First-principles data

Within r2SCAN, tetragonal Cu2SrZn2 in I4/mmm is found to have a density of states at the Fermi level of 0.49 per eV per atom.